First-principles data

[r2SCAN+rVV10] Li4Te8UY3 (R-3m, rhombohedral): net magnetization = 0.00 μB/atom
[r2SCAN+rVV10] F16TiY4 (P-1, triclinic): bulk elastic modulus = 44 GPa
[r2SCAN+rVV10 with HSE06 band edges] Al2Ba2CaP4 (C2/m, monoclinic), substitutional K on the Ba site, at the allowed chemical potentials that minimize its formation energy: E_form at the VBM (q = +1) = 0.96 eV, E_form at the VBM (q = 0) = 0.65 eV, E_form at the VBM (q = -1) = 0.69 eV
[r²SCAN] AsClF3Tl (P-1, triclinic): Tl-site Vzz = 4.72 ×10²¹ V/m², thallium electric field gradient (EFG) asymmetry parameter = 0.48, As-site Vzz = -26.0 ×10²¹ V/m², arsenic electric field gradient (EFG) asymmetry parameter = 0.07, magnitude of CQ(As) = 195 MHz, highest NQR transition frequency for As = 97.7 MHz
[PET-OMat-S (machine-learned potential)] GeIn5 (P2/m, monoclinic) (remark: doubtful: it relaxed to a cell whose proportions differ from the given one's by over 8%): volume = 26.5 Å³ per atom
[r²SCAN] C4Si3 (Imm2, orthorhombic): a-axis lattice constant = 2.941 Å, unit-cell edge length b = 3.004 Å, c-axis lattice parameter = 31.09 Å
[r²SCAN] AuInMg (P-62m, hexagonal): mean Bader charge on magnesium atoms = 1.59 e, mean Bader charge on gold atoms = -1.69 e, mean Bader charge on indium atoms = 0.10 e
[r²SCAN] IrMg3Rh2Sn3 (P-62m, hexagonal): Mg-site Vzz = -1.44 ×10²¹ V/m², magnesium electric field gradient (EFG) asymmetry parameter = 0.17, magnitude of CQ(Mg) = 6.95 MHz, highest NQR transition frequency for Mg = 2.07 MHz, Rh-site Vzz = 4.65 ×10²¹ V/m², rhodium electric field gradient (EFG) asymmetry parameter = 0.00
[r²SCAN] LaN2Ti2 (Immm, orthorhombic): highest magnetic moment on any atom = 0.18 μ_B, μ_0M_s = 0.00 T, magnitude of the spin polarization at the Fermi level = 0.00 %, energy change from FM to the most stable non-FM ordering = -20 meV per magnetic atom
[r2SCAN+rVV10] RbTlSiS3 (C2/m): Si-site Vzz = 2.69 ×10²¹ V/m², silicon electric field gradient (EFG) asymmetry parameter = 0.97
[r2SCAN+rVV10] Zr0.5Ti0.42La0.08O1.96 glass (remark: a learned potential made the glass): high-frequency relative permittivity (ε∞) = 5.01, static dielectric constant κ = 28.4
[r²SCAN] Ag4Si (P-421c, tetragonal): imaginary dielectric function ε2 (interband only) at 3 eV = 15, imaginary dielectric function ε2 (interband only) at 5 eV = 4.0